Computed values

At the DFT-r2SCAN level, Pt2CuGa (P4/mmm) shows an E_form of -0.52 eV/atom.

At the r2SCAN with HSE06 band edges level, a Pt vacancy defect in MgPdPt2O6 (Cmmm) shows a number of unpaired electrons in the -2 charge state of 2, a number of unpaired electrons in the -3 charge state of 1 and a number of unpaired electrons in the -4 charge state of 0.00.